We ran r2SCAN on Th(HSO4)2(SO4) in P-1 and found that its electronic permittivity is 2.68, its ionic permittivity is 5.70, its refractive index is 1.64, its birefringence is 0.062, its reflectance below the gap is 0.059 and its electronic polarisability is 19.5 Å³ per formula unit.
When orthorhombic YSc3Se4 in Cmmm, orthorhombic is calculated with r2SCAN (remark: metallic, and in good metals electrons carry most of the heat), the bulk over shear modulus is 2.04, the longitudinal sound speed is 5.21 km/s, the transverse sound speed is 2.84 km/s, the mean sound speed is 3.16 km/s, the Debye temperature is 340 K and the minimum lattice thermal conductivity is 0.79 W/(m K).
We ran r2SCAN shifted to the HSE06 gap on hexagonal NdP3O9·3H2O in P-6, hexagonal and found that its refractive index at 589 nm (across c) is 1.57 and its refractive index at 589 nm (along c) is 1.62.
When tetragonal WGe2 in I4/mmm, tetragonal is calculated with HSE06, the density of states within about 0.2 eV of the Fermi level is 0.101 states/eV per atom.
We ran r2SCAN on orthorhombic CsY2Ag3S5 in Cmcm, orthorhombic and found that its hole mass (along a) is 0.39 m_e, its hole mass (along c) is 1.4 m_e and its hole mass (along b) is 2.1 m_e.
When tetragonal La5CuZn4 in P4/mmm, tetragonal is calculated with r2SCAN, the mean Bader charge (La) is 1.13 e, the mean Bader charge (Cu) is -1.24 e and the mean Bader charge (Zn) is -1.11 e.
When monoclinic Ti5Al2 in C2/m, monoclinic is calculated with r2SCAN, the shear modulus is 62.7 GPa, the Young's modulus is 158 GPa, the Poisson ratio is 0.26, the density is 4.16 g/cm³, the hydrostatic bulk modulus is 111 GPa and the universal anisotropy index is 1.5.
When trigonal SnS2(0001)/orthorhombic RuSb2(110) is calculated with r2SCAN+rVV10, the work of separation is 0.35 J/m², the shortest distance across is 2.92 Å and the interface dipole is 0.98 eV.
We ran r2SCAN on triclinic YNbON2 in P1, triclinic and found that its nearest neighbours (Nb–N) is 1.91 Å, its nearest neighbours (Nb–O) is 2.09 Å, its nearest neighbours (Y–O) is 2.20 Å and its nearest neighbours (Y–N) is 2.28 Å.
We ran r2SCAN on hexagonal Sr2RuGa3 in P63/mmc, hexagonal and found that its quadrupole coupling size (Ru) is 70.0 MHz, its highest NQR line (Ru) is 21.0 MHz, its field gradient Vzz (Ga) is -11.4 ×10²¹ V/m², its field gradient's asymmetry (Ga) is 0.27, its quadrupole coupling size (Ga) is 47.3 MHz and its highest NQR line (Ga) is 23.9 MHz.
When a substitutional copper impurity at the iridium site (Cu_{Ir}) (site 1 of 3) in monoclinic Ir3PtGe4 in Pm, monoclinic (1/12 substitution) is calculated with r2SCAN, the lattice constant a is 5.547 Å, the lattice constant b is 3.609 Å, the lattice constant c is 6.275 Å, the mean distance from the doped site to its 10 nearest neighbours is 2.685 Å and the change in volume per atom is -0.401 %.
When weberite-type Gd3NbO7 in C2221, orthorhombic is calculated with PBEsol, the largest longitudinal e is 0.25 C/m², the largest longitudinal d is 1.8 pC/N, the largest shear d is 8.6 pC/N, the size of hydrostatic d is 0.0 pC/N, the largest longitudinal g is 6.6 mV m/N and the largest thickness coupling k2 is 0.1 %.
When hexagonal Li3P(0001)/orthorhombic Cu2CdGeS4(010) is calculated with r2SCAN+rVV10, the work of separation is 0.681 J/m², the shortest distance across is 2.12 Å and the interface dipole is -1.89 eV.
We ran r2SCAN+U+rVV10 shifted to the HSE06 gap on trigonal TlCrSnBr6 in P312, trigonal and found that its refractive index at 589 nm (across c) is 2.34 and its refractive index at 589 nm (along c) is 2.32.
When rhombohedral Sc3HfAu4 in R-3m, rhombohedral is calculated with r2SCAN, the states at Fermi level with spin-orbit coupling is 0.71 per eV per atom.
We ran HSE06 on monoclinic Cu4CdZnSn2S8 in C2, monoclinic and found that its volume is 21 Å³/atom.